Q: What does r²SCAN give for Hf2WB6 in P6/mmm?
A: The unscreened plasma energy of free electrons is 6.47 eV, the least unscreened plasma energy over polarisations is 6.41 eV, the lowest plasmon is 22.72 eV, the plasmonic quality −ε1/ε2 at 633 nm is 0.43, the sunlight absorbed by an opaque piece is 36 % and the daylight through a 10 nm film is 34 %.

Task: estimate the r²SCAN result for trigonal BaLaPt$_{2}$As$_{2}$ in P$\bar{3}$m1.
Answer: unscreened plasma energy of free electrons 3.47 eV, least unscreened plasma energy over polarisations 0.57 eV, lowest plasmon 5.88 eV, plasmonic quality −ε1/ε2 at 633 nm 0.02, sunlight absorbed by an opaque piece 54 % and daylight through a 10 nm film 50 %

Q: What does r²SCAN give for tetragonal La$_{2}$Cu$_{6}$P$_{5}$ in I4/mmm?
A: The unscreened plasma energy of free electrons is 3.73 eV, the least unscreened plasma energy over polarisations is 3.67 eV, the lowest plasmon is 15.67 eV, the sunlight absorbed by an opaque piece is 48 %, the daylight through a 10 nm film is 42 % and the width of hyperbolic range is 0.00 eV.

Q: What does r²SCAN give for monoclinic Sr$_{3}$Ga$_{4}$Ge$_{4}$ in C2/m?
A: The unscreened plasma energy of free electrons is 3.16 eV, the least unscreened plasma energy over polarisations is 2.19 eV, the lowest plasmon is 13.18 eV, the sunlight absorbed by an opaque piece is 49 %, the daylight through a 10 nm film is 24 % and the width of hyperbolic range is 0.00 eV.